{"formula": "STeV", "sg": "P-6m2", "xc": "DFT (LDA)", "remark": "doubtful", "volume of the unit cell [Å³]": 115.7, "number of atoms in the cell": 6}
{"formula": "barium calcium ruthenium oxide Ba3CaRu2O9", "sg": "P-3m1", "xc": "DFT (r2SCAN)", "volume of the unit cell [Å³]": 206.6, "number of atoms in the cell": 15, "volume per atom [Å³]": 13.77}
{"formula": "columbite-type NiO6V2", "xc": "r2SCAN+U+rVV10", "volume of the unit cell (36 atoms) [Å³]": 350.6}
{"formula": "cubic F3NaZn", "xc": "DFT (PBE)", "volume of the unit cell (5 atoms) [Å³]": 66.60}